Simulation summary

- rhombohedral Zr2Ir3In2 in R-3m: DFT (r2SCAN) unit cell volume (hexagonal axes, Z = 3) 400.9 Å³
- tetragonal RbAlF4 (rubidium tetrafluoroaluminate) in P4/mmm: hybrid DFT (HSE06) unit cell volume (6 atoms) 85.62 Å³